According to r2SCAN+DMFT at 600 K with a fixed double counting, orthorhombic Co2PdAuGe2 (Amm2) (double counting: fixed, bands: r2scan, kelvin: 600) has a magnetic ions' share of the states at the poorer edge of the gap by DMFT, taken as 0 if there is no gap or a wide band sets it of 0.00 %.
At the r2SCAN with HSE06 band edges level, Ni_Mg in trigonal SrMg2S3 (P-3m1) shows a transition level above valence band (+2/+1) of 0.30 eV, a transition level below conduction band (+2/+1) of 3.23 eV, a transition level above valence band (+1/0) of 0.56 eV, a transition level below conduction band (+1/0) of 2.98 eV, a transition level above valence band (0/-1) of 2.42 eV and a transition level below conduction band (0/-1) of 1.12 eV.
According to r2SCAN+U, monoclinic Ba2ScWO6 (C2/m) has a mean electron effective mass of 2.10 electron masses.
According to r2SCAN + spin-orbit coupling, holes in BaLaCuSe2S (Cmcm) has a highest power factor over relaxation time (with a coefficient of at least 100 microvolt per K, 300 K) of 7.4 ×10¹⁰ W/(m K² s).
According to r²SCAN, monoclinic TiP2O7 (C2/c) has a nearest neighbours (P–O) of 1.51 Å and a nearest neighbours (Ti–O) of 1.94 Å.
According to HSE06, trigonal Ba3LaHf2O9 (P-3m1) has a theoretical gap of one spin of 5.75 eV.
According to r²SCAN, monoclinic Fr3Rb2IO6 (C2/m) has an electron mass (at 10° from a) of 0.31 m_e, an electron mass (along b) of 0.36 m_e and an electron mass (at 10° from the normal to the ab plane) of 0.38 m_e.
According to r²SCAN, monoclinic Ba2PuO2(PO4)2 (C2/m) has a sizes of spin moments (with spin-orbit coupling, Pu) of 1.55 μB and a net spin moment (with spin-orbit coupling) of 1.92 μB per formula unit.
At the r2SCAN+U+rVV10 level, MnIn2Cl2F2 (C2/m) shows a largest spin moment within a sphere of 4.19 μB.
At the r2SCAN with HSE06 band edges level, La_Ti in anatase TiO2 (in the growth that favours it most) shows a formation energy with Fermi level in mid gap of 3.97 eV.
At the r2SCAN+U level, monoclinic Ce2SCl4 (C2/c) shows a mean Bader charge (Ce) of 2.07 e, a mean Bader charge (S) of -1.20 e and a mean Bader charge (Cl) of -0.73 e.
According to r²SCAN, La4Zr3O12 (P-1) has an electron Frohlich coupling of 3.80, an electron polaron binding of 283 meV and a mean longitudinal polar phonon of 70 meV.
At the r²SCAN level, tetragonal ScTiPt6 (P4/mmm) shows a formation energy of -1.04 eV per atom.
At the r²SCAN level, X1-Er2SiO5 shows a nearest neighbours (Si–O) of 1.59 Å and a nearest neighbours (Er–O) of 2.20 Å.
According to r²SCAN, tetragonal TaNi2Zn (P4/mmm) has a field gradient Vzz (Ta) of -4.07 ×10²¹ V/m², a field gradient's asymmetry (Ta) of 0.00, a quadrupole coupling size (Ta) of 312 MHz, a highest NQR line (Ta) of 66.9 MHz, a field gradient Vzz (Ni) of -1.05 ×10²¹ V/m² and a field gradient's asymmetry (Ni) of 0.00.
At the a learned potential, on slabs that it relaxed and DFT didn't level, Na2Ho3Ir4Sn4Si6 (P4/mbm) (face: (0 0 1)) shows a mean surface energy of the equilibrium shape, from slabs that a learned potential relaxed and DFT didn't of 1.25 J/m², a share of the equilibrium shape on its main form of face, from slabs that a learned potential relaxed and DFT didn't of 29 %, a flatness of the equilibrium shape, from slabs that a learned potential relaxed and DFT didn't of 1.02, an elongation of the equilibrium shape, from slabs that a learned potential relaxed and DFT didn't of 1, a sphericity of the equilibrium shape, from slabs that a learned potential relaxed and DFT didn't of 0.98 and a share of the equilibrium shape on {001}, from slabs that a learned potential relaxed and DFT didn't of 7 %.
According to r²SCAN, tetragonal Ti2Au2In (P4/mbm) has a bulk modulus of 129 GPa.
At the r2SCAN and HSE06 level, orthorhombic MnGeN2 (Pna2_1) shows an elastic constant (C11) of 262 GPa, an elastic constant (C12) of 116 GPa, an elastic constant (C13) of 100 GPa, an elastic constant (C22) of 274 GPa, an elastic constant (C23) of 116 GPa and an elastic constant (C33) of 309 GPa.
At the r²SCAN level, Hf3TaFe8 (R3m) shows a volume of 14.2 Å³ per atom.
According to r2SCAN+U, tetragonal CaMo2O4 (I4_1/amd) has a largest atomic moment of 1.72 μB and a magnetisation of 0.00 T.
According to r2SCAN+SOC, hexagonal YNi2Mg3 (P6/mmm) has a density of states within about 0.2 eV of the Fermi level of 0.596 states/eV per atom.
According to r2SCAN+U, orthorhombic Rb2LiTiF6 (Immm) has a gap slope with pressure of -10.7 meV/GPa, a theoretical gap slope with log volume of 0.52 eV, a theoretical least direct gap slope with log volume of 0.42 eV, a log moment slope with log volume of 0.02 and a hydrostatic bulk modulus of 48.7 GPa.
According to r²SCAN, tetragonal Mg2SnSiP4 (I-4) has a volume of 22.8 Å³ per atom.
According to r2SCAN+rVV10 shifted to the HSE06 gap, triclinic C11H19Cl2NO3RuS2 (P-1) has a refractive index at 589 nm (at 31° from a) of 1.72, a refractive index at 589 nm (at 56° from b) of 1.91 and a refractive index at 589 nm (at 20° from c) of 2.27.